Computed values

Q: What does r2SCAN meta-GGA give for Ti3CuO (space group Cmcm)?
A: The superconducting transition temperature for μ* = 0.10 is 3.6 K and the superconducting transition temperature for μ* = 0.16 is 1.4 K.

Task: estimate the PBEsol + spin-orbit coupling result for Hf2Zr2C3 (space group C2/m).
Answer: superconducting transition temperature for μ* = 0.10 0.16 K and superconducting transition temperature for μ* = 0.16 0.00 K